Crystal	Space group	Case	Theory	Remark	Result	measured
BaDy₂PdO₅	P4/mbm	missing Ba atom (v_Ba), at the chemical potential limit most favorable to the defect	r2SCAN with HSE06 band edges	further charges may be stable	defect formation energy of the -1 charge state for EF at the valence band edge 3.72 eV; defect formation energy of the -2 charge state for EF at the valence band edge 4.57 eV	-
InS	R-3m	electrons	r2SCAN + SOC	-	600 K Seebeck coefficient when doped to 1e+18 carriers per cubic centimeter -368 μV K⁻¹; 600 K Seebeck coefficient when doped to 1e+19 carriers per cubic centimeter -183 μV K⁻¹; 600 K Seebeck coefficient when doped to 1e+20 carriers per cubic centimeter -61 μV K⁻¹	-
LaHfPt₂Al	I-4m2	-	r²SCAN	-	worst-axis ρ0λ 48.7 ×10⁻¹⁶ Ω m²	-
Hf₂WSi₆	C222	-	SevenNet-0 (machine-learned potential)	-	lowest optical phonon frequency at Γ (imaginary shown as negative) 74.84 cm-1	-
TiTaZn₄	F-43m	-	r²SCAN	With all its spins parallel, the crystal lies 23 meV per spin above this order in r2SCAN, which is far more than in the model. So its spins don't follow the model, and none of these values can be relied on	mean combined spin moment of each Ti atom and the polarization it induces 0.99 μ_B; mean combined spin moment of each Ta atom and the polarization it induces 0.74 μ_B	-
Pd9PtAu2	P4/mmm	-	r²SCAN	-	formation energy per atom -0.04 eV atom⁻¹	-
CaBiO₂At	I4mm	-	r²SCAN	-	effective mass of electrons in the (001) plane 0.25 m_0; electron mass parallel to the c-axis 0.88 m_0	-
lead(II) oxide	Pnma	-	r2SCAN+rVV10 shifted to the HSE06 gap	-	long-wavelength index of refraction 2.54; high-frequency relative permittivity 6.46; index of refraction n for 589 nm light 2.74; optical anisotropy Δn in the long-wavelength limit 0.141; birefringence Δn at 589 nm 0.204; threshold energy for direct absorption of 1 per micrometer 2.82 eV	PbO (litharge, P4/nmm): refractive index = 2.665; PbO (phase not stated): size of the birefringence = 0.13